At the SevenNet-0 (machine-learned potential) level, Cu2Ga2SO3 in Cm (on the lattice of Cu2In2SO3) shows a lowest zone-centre optic mode frequency (negative when imaginary) of -60.11 cm-1.
At the DFT-PBEsol level, C2 N3 Ti5 in P-6m2 shows a lowest zone-centre optic mode frequency (negative when imaginary) of 25.83 cm-1.
At the DFT-r2SCAN level, Fe1 V5 in Cmmm shows a lowest zone-centre optic mode frequency (negative when imaginary) of 158.8 cm-1.
At the PET-OMat-S (machine-learned potential) level, Cu1 Hf1 Ir1 in Cmcm (biaxially strained by +1.6% in the (010) plane, cell otherwise fixed) shows a lowest zone-centre optic mode frequency (negative when imaginary) of 77.90 cm-1.
At the DFT-PBEsol level, La1 Pt4 Zn2 in I4/mmm shows a lowest zone-centre optic mode frequency (negative when imaginary) of 44.97 cm-1, a phonon-induced electrical resistivity parallel to the basal plane at 300 K of 25.91 μΩ-cm, a phonon-limited resistivity along the c axis at 300 K of 37.06 μΩ-cm, a total EPC strength λ of 0.598 and a conduction-electron mean free path at 300 K of 5.178 nm.
At the DFT-PBEsol level, Ca2 Pb1 Se3 Sr1 Te1 in Pm shows a lowest zone-centre optic mode frequency (negative when imaginary) of 40.09 cm-1.
According to DFT-PBEsol, Li5HF4 in R-3m (+3% biaxial strain in the (0001) plane, other dimensions held) has a lowest zone-centre optic mode frequency (negative when imaginary) of 102.0 cm-1, a one-third of the trace of the high-frequency dielectric tensor of 2.362, a static refractive index n(0) averaged over directions of 1.537 and a birefringence Δn (n_e − n_o) of -0.053.
At the HISS level, Cr2 Rh1 in Fd-3m shows a lowest zone-centre optic mode frequency (negative when imaginary) of -356.2 cm-1.
According to DFT-PBEsol, Ca2In4SO7 in R3m has a lowest zone-centre optic mode frequency (negative when imaginary) of 79.53 cm-1, a one-third of the trace of the high-frequency dielectric tensor of 4.570 and a static refractive index n(0) averaged over directions of 2.138.
According to HISS, Pt1 Zn2 in P-3m1 has a lowest zone-centre optic mode frequency (negative when imaginary) of 88.85 cm-1.
At the PET-OMat-S (machine-learned potential) level, Ta3 W2 in R-3m shows a lowest zone-centre optic mode frequency (negative when imaginary) of 135.6 cm-1.
According to DFT-r2SCAN, Co2 Fe1 Si1 in Fm-3m (uniaxial [001] strain of -1.2%) has a lowest zone-centre optic mode frequency (negative when imaginary) of 266.1 cm-1.
According to DFT-HSE06, Mo1 O5 W1 in Amm2 has a lowest zone-centre optic mode frequency (negative when imaginary) of 87.97 cm-1.
At the HSE06+D3(BJ) level, Ta2Se in P4/nmm (+3% biaxial strain in the (001) plane, other dimensions held) shows a lowest zone-centre optic mode frequency (negative when imaginary) of 53.03 cm-1.
At the DFT-PBEsol level, ordered RbCuTe0.5Se0.5 in Amm2 shows a lowest zone-centre optic mode frequency (negative when imaginary) of 17.80 cm-1, a one-third of the trace of the high-frequency dielectric tensor of 4.907 and a static refractive index n(0) averaged over directions of 2.215.
According to DFT-PBEsol, Ba2HfOS3 in Immm has a lowest zone-centre optic mode frequency (negative when imaginary) of -40.50 cm-1, a one-third of the trace of the high-frequency dielectric tensor of 6.194 and a static refractive index n(0) averaged over directions of 2.489.